First-principles data

| Compound | Space group | System | Functional | Remark | E_form [eV] |
|---|---|---|---|---|---|
| Y3Pt8Cu | Cm | neutral Cu-on-Pt antisite (site 1 of 4), 36-atom cell, from the pure elements | r²SCAN | doubtful: it includes the strain energy of another functional's geometry | 0.47 |
| rhombohedral SnGeBi2Te5 | No. 160 | neutral Ge_Sn, 36-atom host supercell, chemical potentials taken from the elemental phases | MACE-MPA-0 (machine-learned potential) | doubtful: it includes the strain energy of another functional's geometry | 0.28 |
| SnTiS3Se | - | neutral V_Se (next to 2 Sn and 1 Ti) in a sheet, 36-atom host supercell, chemical potentials taken from the elemental phases | r2SCAN+rVV10 | doubtful: it includes the strain energy of another functional's geometry | 1.35 |
| rhombohedral ZrHf4C4N | No. 160 | neutral Hf_Zr, 40-atom host supercell, chemical potentials taken from the elemental phases | SOGGA | doubtful: it includes the strain energy of another functional's geometry | -0.11 |
| SrPt3P | C2/m | neutral Sr vacancy, 30-atom cell, from the pure elements | SCAN+rVV10 | doubtful: it includes the strain energy of another functional's geometry | 4.31 |
| orthorhombic Mo3NbTa4 | No. 47 | neutral V_Ta (next to 6 Mo, 2 Nb and 6 Ta), 32-atom host supercell, chemical potentials taken from the elemental phases | r²SCAN | - | 4.18 |
| TaW2Mo5 | I4/mmm | neutral W vacancy, 32-atom cell, from the pure elements | r2SCAN+SOC | - | 4.05 |
| cubic AuSb | No. 225 | neutral Sb_Au, in the antimony-rich limit, using a cell of 32 atoms | AM05 | doubtful: it includes the strain energy of another functional's geometry | 0.27 |
| orthorhombic CoTiSi | No. 62 | neutral V_Co, cobalt chemical potential at its upper limit | r²SCAN | - | 2.14 |
| Ba2Mg3AgGe4 | P-4m2 | neutral Ag vacancy, Ag-rich | r²SCAN | - | 1.44 |
| tetragonal In3AgP2Se2 | No. 115 | neutral V_P, phosphorus chemical potential at its upper limit | r2SCAN+rVV10 | - | 2.98 |
| fergusonite LaNbO4 | C2/c | neutral La vacancy, La-rich | r²SCAN | - | 14.34 |
| SrIrZnO5 | C2/c | neutral Sr-on-Zn antisite, 32-atom cell, from the pure elements | HSE06 | doubtful: it includes the strain energy of another functional's geometry | -1.05 |
| trigonal Al2WTa5C4 | No. 164 | neutral B_i, 48-atom host supercell, chemical potentials taken from the elemental phases | r²SCAN | - | 1.86 |
| Ca4Ta2O9 | P-3c1 | neutral O vacancy, site 6f at 0.26 0 0.25, O-rich | r²SCAN | - | 6.33 |
| trigonal Al9Cu2Ni2Pt2 | No. 164 | neutral V_Ni, 45-atom host supercell, chemical potentials taken from the elemental phases | PET-OMat-S (machine-learned potential) | - | 2.16 |